DFT results

Calculations on Ti3MoAs4 in P-3m1 with r2SCAN yield a mean Bader atomic volume of titanium of 10.3 Å³, a mean Bader atomic volume of molybdenum of 15.4 Å³ and a mean Bader atomic volume of arsenic of 22.9 Å³.

Calculations on HoIn in Pm-3m with r2SCAN yield a mean Bader atomic volume of holmium of 19.4 Å³ and a mean Bader atomic volume of indium of 32.0 Å³.

With r2SCAN, we obtain for Mg14NiGa in Amm2 a mean Bader atomic volume of magnesium of 13.4 Å³, a mean Bader atomic volume of nickel of 47.8 Å³ and a mean Bader atomic volume of gallium of 43.6 Å³.

Calculations on Ba6Pt2P in C2/m with r2SCAN+rVV10 yield a mean Bader atomic volume of barium of 47.4 Å³, a mean Bader atomic volume of platinum of 44.7 Å³ and a mean Bader atomic volume of phosphorus of 43.4 Å³.

With r2SCAN, we obtain for Li7Mg in Fm-3m a mean Bader atomic volume of lithium of 4.8 Å³ and a mean Bader atomic volume of magnesium of 132.7 Å³.

Calculations on InUBr6 in R-3 with r2SCAN+U yield a mean Bader atomic volume of indium of 30.9 Å³, a mean Bader atomic volume of uranium of 18.9 Å³ and a mean Bader atomic volume of bromine of 40.6 Å³.

With r2SCAN+rVV10, we obtain for Ti4SnTe8 in R-3m a mean Bader atomic volume of titanium of 11.4 Å³, a mean Bader atomic volume of tin of 23.3 Å³ and a mean Bader atomic volume of tellurium of 39.2 Å³.

Calculations on CuPdCl4 in C2/m with r2SCAN+U+rVV10 yield a mean Bader atomic volume of copper of 13.6 Å³, a mean Bader atomic volume of palladium of 19.3 Å³ and a mean Bader atomic volume of chlorine of 27.6 Å³.